Computed values

* monoclinic lithium tellurate [P2, No. 3]: DFT-r2SCAN unit cell volume (Z = 2) 151.8 Å³
* tetragonal Ba2CuMgO2SeF [P4/nmm, No. 129]: HSE06+D3 unit cell volume 267.5 Å³, number of atoms in the cell 16
* rock salt yttrium monoselenide [Fm-3m, No. 225]: PET-OMAD-S (machine-learned potential) unit cell volume (8 atoms) 184.2 Å³, volume per atom 23.02 Å³
* cubic Mg2ZrTiO6 [Fm-3m, No. 225]: vdW-DF unit cell volume (40 atoms) 512.7 Å³